DFT results

- Pd6CuTe [C2/m]: r2SCAN energy of formation -0.16 eV per atom
- MnFeIrAl [F-43m]: r2SCAN plasma frequency 3.53 eV, rms Fermi velocity 3.84 ×10⁵ m/s, resistivity times mean free path 16.2 ×10⁻¹⁶ Ω m²
- CaCo2O4 [Pnma], C on O's site, site 4c at 0.3 0.25 0.85: HSE06 (remark: further charges may be stable) transition level above valence band (0/-1) 2.33 eV, transition level below conduction band (0/-1) 1.23 eV
- NaTl₂HoI₆ [R3]: r²SCAN+rVV10 distance to the next valence band 0.08 eV
- NaYSeTe [I2₁2₁2₁]: MN12-SX calculated band gap 2.86 eV
- ErCrO₃ [Pnma]: r²SCAN+U bulk modulus 214 GPa
- CuMg₂GaSe₄ [I-42m]: r2SCAN nearest neighbours (Ga–Se) 2.43 Å, nearest neighbours (Cu–Se) 2.46 Å, nearest neighbours (Mg–Se) 2.56 Å
- CuAgSb [I4/mmm]: r2SCAN electrons per atom (filled shells, Cu 3d) 9.8, band centre from the Fermi level (filled shells, Cu 3d) -3.29 eV, electrons per atom (filled shells, Ag 4d) 9.8, band centre from the Fermi level (filled shells, Ag 4d) -5.11 eV, electrons per atom (filled shells, Sb 5s) 1.8, band centre from the Fermi level (filled shells, Sb 5s) -9.50 eV
- wolframite-type MnMoO₄, on the r2SCAN+D4 structure: HSE06 (remark: on the structure from r²SCAN+D4) electronic permittivity 6.30
- Al₃P₂As [P3m1], +0.75% uniaxial strain along [1-100]: r2SCAN energy relative to the unstrained cell 0.484 meV/atom, uniaxial stress, positive in tension 0.984 GPa
- Sc₆IrO₁₂ [R-3]: r2SCAN elastic constant (C15) 11.7 GPa
- CaCd2As2 [P-3m1], at 300 K: r2SCAN median free path (heat carriers) 39 nm, median speed (heat carriers) 2.2 km/s, median lifetime (heat carriers) 16 ps
- Cd₀.₆₂₅Fe₀.₃₇₅Se [P6₃mc], random solid solution: r²SCAN+rVV10 mixing energy 17.3 meV/atom, interaction parameter 0.148 eV per shared site, net spin moment 0.00 μB/atom, density 5.43 g/cm³, volume above Vegard's law 0.5 %
- TaAg3Po4 [P-43m]: HSE06 calculated band gap 1.57 eV
- Ba₂₄RhSb₅I₃₀(20-1) surface [C2/m]: r2SCAN surface energy 0.17 J/m²
- RbTl₂SbO₄ [Cm]: r²SCAN+SOC valence spin splitting 4 meV, valence spin splitting coefficient α 0.10 eV Å, conduction spin splitting 7 meV, conduction spin splitting coefficient α 0.16 eV Å
- V(SeO₃)₂ [P2₁/c], at 300 K: r²SCAN+U cubic forces at classical thermal displacements percent of harmonic 15, four phonon percent of heat carrying phonons scattering 12, tunnelling percent of conductivity 8
- V (110)/Rb₂SnCl₆ (111) stack, fit 3: r²SCAN+rVV10 with HSE06 band edges (remark: this method failed a lab check: a barrier's change between two metals on one substrate) electron barrier -0.368 eV, hole barrier 4.14 eV
- RbPbO₂ [P-1]: r2SCAN energy above hull 0.0 meV/atom, cohesive energy 3.64 eV/atom, density 6.85 g/cm³, formation energy with spin-orbit coupling -1.278 eV/atom
- KMgIrCl₆ [P-31c], at 300 K: r²SCAN+rVV10 median speed (heat carriers along the best direction) 1.6 km/s, median lifetime (heat carriers along the best direction) 6.4 ps
- InSnSb [F-43m]: PET-OMAD-S (machine-learned potential) (remark: doubtful: the cell is unstable against strain in DFT) elastic constant C11 39.08 GPa, elastic constant C12 47.27 GPa, elastic constant C44 -4.63 GPa
- MnTi2S6 [P-3m1]: HSE06 (remark: the magnetic order is undecided) largest atomic moment 3.34 μB, magnetisation 0.00 T
- SrNiCuGa [R3m]: r2SCAN states at the Fermi level per eV per atom of its element (Sr 4d) 0.34, states at the Fermi level per eV per atom of its element (Ni 3d) 0.55, states at the Fermi level per eV per atom of its element (Cu 3d) 0.11, states at the Fermi level per eV per atom of its element (Ga 4s) 0.034, states at the Fermi level per eV per atom of its element (Ga 4p) 0.62
- Na₂MoO₂Se₂ [C2/c]: HISS (remark: doubtful: it relaxed to a cell whose proportions differ from the given one's by over 8%) lowest optical phonon at the zone centre (negative if imaginary) 37.02 cm⁻¹
- non-crystalline Al/P-doped SiO₂ (13 cation % Al and 8 cation % P): r2SCAN (remark: a learned potential made the glass) static dielectric constant 4.190
- Sr₃GaSb₃ [Cmce]: r²SCAN+rVV10 hole mass (along c) 0.32 m_e, hole mass (along b) 0.51 m_e, hole mass (along a) 0.82 m_e
- MoN₂F₅ [Immm]: r²SCAN+U+rVV10 and HSE06 highest polar longitudinal frequency 770 cm-1
- vertical MoS₂/HfSe₂ heterostructure of monolayers: r²SCAN+rVV10 with HSE06 band edges electron barrier from the lower sheet into the upper 0.578 eV
- Zr₂RuRh [Fm-3m]: MS-PBEl density of states within about 0.2 eV of the Fermi level 0.791 states/eV per atom, mean Fermi velocity 4.076 10⁵ m/s
- RbMgMnBr₅ [C2/c]: HSE06 sizes of the largest moments within atomic spheres (Mn) 4.43 μB
- Yb₂SnNbO₆ [C2/m]: HSE06 calculated band gap 0.14 eV
- PbZn₁₆Hf₁₅O₄₈ [R3]: r2SCAN density 8.42 g/cm³, energy above competing phases 69 meV/atom, cohesive energy 5.99 eV/atom